Calculated properties

With r²SCAN, we obtain for Nb substituting for W in K3HWOS4 [Pmn21] (1 in 4) a calculated widest gap in the density of states around EF of 2.578 eV and a calculated gap between the highest occupied and lowest unoccupied levels of 0.083 eV.
With r²SCAN, we obtain for Mg2Ag7In2 [Imm2] a calculated electronic band gap of 0.00 eV.
Calculations on D019 Fe3Ge [P63/mmc] with GGA-PBEsol yield a current-weighted average electron MFP ⟨ℓ⟩ at 300 K of 8.9 nm and a current polarization (j_maj − j_min)/(j_maj + j_min) of 55 %.
With r2SCAN+U+rVV10, we obtain for Cl3MoSe [C2/c, monoclinic] a net spin moment of 0.00 μ_B/atom.
With r²SCAN, we obtain for Si(100) covered by NiSi2, with As segregated at the interface an interface energy of 0.59 J m-2.
Calculations on Cd4CrO8Pa [R3m, rhombohedral] with r2SCAN+U shifted to the HSE06 gap yield a static index of refraction (electronic only) of 2.18, an optical permittivity ε_opt of 4.73, a refractive index at 589 nm of 2.33, a long-wavelength refractive-index anisotropy of 0.013, a Δn at 589 nm of 0.000 and a direct absorption edge (α = 1 μm⁻¹) of 2.37 eV.
With r²SCAN, we obtain for F2MnS2Sr2 [P-4m2, tetragonal] a size of the Mn NMR quadrupolar coupling CQ of 0.824 MHz, a highest pure quadrupole resonance frequency of manganese of 0.247 MHz, a Vzz(S) of 4.92 ×10²¹ V/m², an EFG asymmetry parameter η at the S site of 0.85, a size of the S NMR quadrupolar coupling CQ of 8.25 MHz and a highest pure quadrupole resonance frequency of sulfur of 4.59 MHz.
Calculations on Au5ScSi [P4/mmm, tetragonal] with SOGGA yield a density of electronic states g(E) within roughly 0.2 eV on either side of the Fermi level of 0.459 states/eV per atom.
With r²SCAN, we obtain for RuAl2 [I4/mmm] (remark: without LO-TO splitting) a highest phonon wavenumber at q = 0 (without LO–TO splitting) of 456 cm^-1.
With r²SCAN, we obtain for the (100) Fe2ScSi2 surface [Pbcm, orthorhombic] (remark: may be polar) a surface energy of 2.27 J m-2.
With r²SCAN, we obtain for LaSc2Y7 [Immm, orthorhombic] a D(EF) of 1.25 per eV per atom.
With r²SCAN, we obtain for AgC2N5 [P21/c] a mh* (13° from a) of 3.4 mₑ, a hole effective mass along [010] of 10 mₑ and a hole mass 13° off the ab-plane normal of 23 mₑ.